Calculated properties

## Pd₃S₂ (R32)
PBEsol+DMFT results
Sommerfeld coefficient γ: 4.770 mJ/(mol K²)

## HfTaNbC3 (Imm2)
PBEsol+DMFT results
Sommerfeld coefficient γ: 4.284 mJ/(mol K²)

## LaCoBN (P4/nmm)
PBEsol+DMFT results
Sommerfeld coefficient γ: 2.240 mJ/(mol K²)

## Mo6Co7 (R-3m), +0.8% uniaxial strain along [0001]
PBEsol+DMFT results
Sommerfeld coefficient γ: 66.44 mJ/(mol K²)

## ZnPt₄Ru (P4/mmm)
PBEsol+DMFT results
Sommerfeld coefficient γ: 13.476 mJ/(mol K²)

## Pt₇Rh₂ (P3̄1m)
PBEsol+DMFT results
Sommerfeld coefficient γ: 46.071 mJ/(mol K²)

## Fe₅BPb₂ (I4/mcm)
PBEsol+DMFT results
Sommerfeld coefficient γ: 246.80 mJ/(mol K²)

## TiGe (Cmmm), on the lattice of TiSi
PBEsol+DMFT results
Sommerfeld coefficient γ: 2.418 mJ/(mol K²)

## Nb₅Se₂ (I4/mmm)
PBEsol+DMFT results
Sommerfeld coefficient γ: 12.901 mJ/(mol K²)

## VCo2PdN (P4/mmm)
PBEsol+DMFT results
Sommerfeld coefficient γ: 23.860 mJ/(mol K²)

## Pd₂Ir (I4/mmm), external pressure of 12 GPa
PBEsol+DMFT results
Sommerfeld coefficient γ: 10.407 mJ/(mol K²)

## MoNaCl₆ (R3̄), +1% uniaxial deformation along [0001]
PBEsol+DMFT results
Sommerfeld coefficient γ: 51.368 mJ/(mol K²)

## CoTe₂(100) surface (C2/m), t_film = 9.6 Å
PBEsol+DMFT results
Sommerfeld coefficient γ: 6.990 mJ/(mol K²)

## VGeBi (I4mm)
PBEsol+DMFT results
Sommerfeld coefficient γ: 9.918 mJ/(mol K²)

## V2Zn3HgGa2 (Fmmm)
PBEsol+DMFT results
Sommerfeld coefficient γ: 12.280 mJ/(mol K²)

## VSnS₄ (R3m)
PBEsol+DMFT results
Sommerfeld coefficient γ: 20.454 mJ/(mol K²)

## NiAgPb4 (P4/mmm)
PBEsol+DMFT results
Sommerfeld coefficient γ: 9.300 mJ/(mol K²)

## MnVBaP₂ (I4̄m2), (001) plane strained biaxially by -2.25%, remaining dimensions unchanged
PBEsol+DMFT results
Sommerfeld coefficient γ: 25.665 mJ/(mol K²)

## Mo₂Y₂O₇ pyrochlore, uniaxially strained by +1.6% along [001], zero transverse strain
PBEsol+DMFT results
Sommerfeld coefficient γ: 87.81 mJ/(mol K²)

## VPt2Se3Te3 (P31m)
PBEsol+DMFT results
Sommerfeld coefficient γ: 55.413 mJ/(mol K²)

## L12 Ni3Ge (Pm-3m)
PBEsol+DMFT results
Sommerfeld coefficient γ: 7.832 mJ/(mol K²)

## WVBC (Pm)
PBEsol+DMFT results
Sommerfeld coefficient γ: 5.896 mJ/(mol K²)

## InZnAgTi (Cmm2)
PBEsol+DMFT results
Sommerfeld coefficient γ: 7.872 mJ/(mol K²)

## NbSr₂O₄(100) surface (I4/mmm), t_film = 4.0 Å
PBEsol+DMFT results
Sommerfeld coefficient γ: 9.842 mJ/(mol K²)